First-principles data

| Crystal | Theory | Remark | Result |
|---|---|---|---|
| orthorhombic Sb$_2$S$_3$(100)/defect chalcopyrite ZnIn$_2$Se$_4$(100) | r2SCAN+rVV10 | - | work of separation (WoS) 0.14 J m-2; closest atomic contact across the interface 3.30 Å; interfacial dipole -0.01 eV |
| Mg(0001) on B-ended TaB2(0001) (aluminium diboride structure) | r2SCAN+rVV10 | - | interfacial cleavage energy 2.83 J m-2; work of adhesion (capped at twice the metal surface energy) 1.33 J m-2; contact angle θ 0 deg; interlayer distance at the interface 1.75 Å |
| cubic GeTe(110)/rhombohedral B$_6$As(10$\bar{1}$1) | r2SCAN+rVV10 | - | work of separation (WoS) 1.87 J m-2; closest atomic contact across the interface 2.14 Å; interfacial dipole -0.58 eV |
| cubic BaSnO$_3$(100)/trirutile MgSb$_2$O$_6$(001), fit 2 | r2SCAN+rVV10 | - | work of separation (WoS) 1.96 J m-2; closest atomic contact across the interface 1.93 Å; interfacial dipole -1.00 eV |
| rhombohedral Ba$_3$Nb$_2$O$_8$(0001)/orthorhombic Zn$_2$SnO$_4$(101) [spinel (111)] | r2SCAN+rVV10 | - | work of separation (WoS) 1.80 J m-2; closest atomic contact across the interface 1.91 Å; interfacial dipole -2.18 eV |
| Im-3m Ta(110) on P-4m2 Si3Ge(112) [diamond structure (110)] | r2SCAN+rVV10 | this method failed a lab check: work of separation | work of separation (WoS) 3.82 J m-2 |
| cubic RuAl(110)/cubic CuI(110) | r2SCAN+rVV10 | this method failed a lab check: work of separation | work of separation (WoS) 1.53 J m-2 |
| cubic LuMg(111)/tetragonal Ti$_5$Si$_4$(100) | r2SCAN+rVV10 | - | work of separation (WoS) 3.00 J m-2; closest atomic contact across the interface 2.61 Å; Φ(LuMg) − Φ(Ti$_5$Si$_4$) -0.870 eV |
| monoclinic HfS$_3$(001)/trigonal CaCd$_2$P$_2$(0001) | r2SCAN+rVV10 | - | work of separation (WoS) 0.42 J m-2; closest atomic contact across the interface 2.90 Å; interfacial dipole 0.39 eV |
| rhombohedral RbYS$_2$(11$\bar{2}$0)/tetragonal Sr$_2$ZnN$_2$(001) | r2SCAN+rVV10 | - | work of separation (WoS) 0.75 J m-2; closest atomic contact across the interface 2.34 Å; interfacial dipole 1.72 eV |
| I4/mcm Hf2Si(101) on P63/mmc VP(10-10) | r2SCAN+rVV10 | - | work of separation (WoS) 2.99 J m-2; closest atomic contact across the interface 2.34 Å; Φ(Hf$_2$Si) − Φ(VP) -1.44 eV |
| orthorhombic LaBO$_3$(101)/cubic KCl(100) | r2SCAN+rVV10 | - | work of separation (WoS) 0.495 J m-2; closest atomic contact across the interface 2.58 Å; interfacial dipole 0.486 eV |